rhombohedral C1 Ga2 O1 (R3̄m) by MACE-MPA-0 (machine-learned potential) => unit cell volume (hexagonal axes, 24 atoms) 279.4 Å³
zinc blende AlAs (F4̄3m) by MACE-MPA-0 (machine-learned potential) => unit cell volume (8 atoms) 187.0 Å³
LuBiO3 (R-3) by HSE06 => unit cell volume (hexagonal axes) 451.8 Å³, number of atoms in the cell 30
orthorhombic C1 Ge1 Hf3 (Cmcm) by MACE-MPA-0 (machine-learned potential) => unit cell volume 332.2 Å³, number of formula units Z 4
rhombohedral Ca1 Cs1 N3 O6 (R3) by HSE06 => unit cell volume (hexagonal axes) 527.0 Å³, number of atoms in the cell 33
tetragonal Ag1 Al5 Mn4 (P4/mmm) by PBEsol => unit cell volume (10 atoms) 133.4 Å³, volume per atom 13.34 Å³
GeSi3C3Sn (Amm2) by HISS => unit cell volume 219.8 Å³, number of atoms in the cell 16
tetragonal Ga1 Rh1 Zr4 (I422) by r2SCAN+SOC => unit cell volume 238.9 Å³, number of atoms in the cell 12
orthorhombic As2 Be1 Sr2 (Cmc2₁) by rMS-RPBEl => unit cell volume (Z = 4) 551.3 Å³
orthorhombic Ir3 Ni5 (Cmm2) by PET-OMat-S (machine-learned potential) => unit cell volume 197.3 Å³, number of atoms in the cell 16
monoclinic C2 Cr1 N4 Nb4 V1 (Cm) by r2SCAN => unit cell volume (24 atoms) 245.7 Å³
Ag2PS3 (P-1) by r2SCAN+D4 => unit cell volume (12 atoms) 249.6 Å³
cubic H3 K1 Nb1 (Pm3̄m) by PBE => unit cell volume 63.01 Å³, number of atoms in the cell 5
orthorhombic Br1 P1 Pd1 (P2₁2₁2₁) by PBE => unit cell volume 261.6 Å³, number of formula units Z 4
trigonal Pt1 S2 (P3̄m1) by PBE+D3(BJ) => unit cell volume 51.63 Å³, number of formula units Z 1, volume per atom 17.21 Å³
tetragonal Al7 P1 Sb6 (I4̄m2) by PBEsol => unit cell volume 777.3 Å³, number of atoms in the cell 28